compound  space group  theory  result
BaTeS2  Imm2  r2SCAN+rVV10  main component Vzz of the EFG tensor at Ba 10.9 ×10²¹ V/m²; EFG asymmetry parameter η at the Ba site 0.49; magnitude of the Ba quadrupole coupling constant 62.4 MHz; Ba NQR frequency ν_NQR (highest line) 32.4 MHz; main component Vzz of the EFG tensor at Te -91.3 ×10²¹ V/m²; EFG asymmetry parameter η at the Te site 0.39
Cs2CuSbCl6  Fm-3m, #225  r2SCAN+rVV10  main component Vzz of the EFG tensor at Cs 0.00 ×10²¹ V/m²; main component Vzz of the EFG tensor at Cu 0.00 ×10²¹ V/m²; main component Vzz of the EFG tensor at Sb 0.00 ×10²¹ V/m²; main component Vzz of the EFG tensor at Cl 14.2 ×10²¹ V/m²; EFG asymmetry parameter η at the Cl site 0.00; magnitude of the Cl quadrupole coupling constant 28.0 MHz